First-principles data

1. Ag₂Cl₄I (C2/m): r²SCAN+D4 cell volume V 790.4 Å³, number of atoms in the cell 28
2. MgTc₂Zr₃ (P4/mmm): r²SCAN cell volume V (6 atoms) 116.9 Å³, volume per atom 19.48 Å³
3. AmK₃O₆Sb₂ (P-3m1): r²SCAN cell volume V 234.2 Å³, number of formula units Z 1, volume per atom 19.52 Å³
4. BrPd (R-3m): r²SCAN+rVV10 cell volume V (hexagonal axes, 12 atoms) 262.9 Å³
5. O₃SnZn₂ (C2): PBEsol cell volume V (24 atoms) 331.1 Å³
6. C₅MoNb₂V₂ (R-3m): LDA cell volume V (hexagonal axes, Z = 3) 295.7 Å³
7. C₂TiV₂ (Immm): HSE06 cell volume V (Z = 2) 108.1 Å³
8. GeTeS (Cc): r²SCAN+rVV10 cell volume V 350.6 Å³, number of formula units Z 4, volume per atom 29.22 Å³
9. BIn₂O₁₂P₃ (P6₃/m): RPBE cell volume V 490.3 Å³, number of atoms in the cell 36, volume per atom 13.62 Å³
10. MoRe (Cmm2): PBE cell volume V (Z = 6) 184.5 Å³, volume per atom 15.37 Å³
11. PbSnSSe (Pmm2): PBEsol (remark: doubtful) cell volume V 103.8 Å³, number of atoms in the cell 4
12. Ga3Cd2 (R-3m): PBEsol cell volume V (hexagonal axes, 15 atoms) 298.1 Å³
13. ScNb2GeC (Cmcm): PBEsol cell volume V (Z = 4) 300.8 Å³, volume per atom 15.04 Å³
14. CaLaPtCu (P3m1): r²SCAN cell volume V 100.7 Å³, number of atoms in the cell 4, volume per atom 25.18 Å³
15. Pt₃Se₁₀Ti₂ (P-3m1): PBE+D3(BJ) cell volume V (Z = 1) 308.4 Å³
16. AgLiO (R3m): SevenNet-0 (machine-learned potential) cell volume V (hexagonal axes, 36 atoms) 449.6 Å³
17. Cl₈Cs₃Hg₂Na (P-3m1): r²SCAN+rVV10 cell volume V 457.1 Å³, number of formula units Z 1
18. Mg₄P₆Rh₆Ru (Im-3m): PBEsol cell volume V (Z = 2) 472.6 Å³, volume per atom 13.90 Å³
19. AuGaMg₂Se₄ (I-42m): r²SCAN+rVV10 cell volume V (Z = 2) 400.2 Å³
20. Pb(IO3)2 (Pbcn): r²SCAN+rVV10 cell volume V 554.0 Å³, number of formula units Z 4
21. BeCNb (P-6m2): r²SCAN cell volume V 28.14 Å³, number of atoms in the cell 3
22. Ga₂GeSn₅Ti₄ (Cm): PET-OMat-S (machine-learned potential) cell volume V (24 atoms) 469.8 Å³
23. MnFeCoNi5 (Pmmm): PBEsol cell volume V 85.43 Å³, number of formula units Z 1
24. copper cobalt tin selenide (Fmm2): PET-OMat-S (machine-learned potential) cell volume V (32 atoms) 743.0 Å³